According to r²SCAN+rVV10, RhCaKCl$_6$ in P-31c has an absolute value of the nuclear quadrupole coupling constant of calcium of 1.55 MHz, a highest-frequency Ca NQR line of 0.333 MHz, an electric field gradient V$_{zz}$ at Rh of 0.32 ×10²¹ V/m², an EFG asymmetry (Rh) of 0.00, an electric field gradient V$_{zz}$ at Cl of 18.2 ×10²¹ V/m² and an EFG asymmetry (Cl) of 0.28.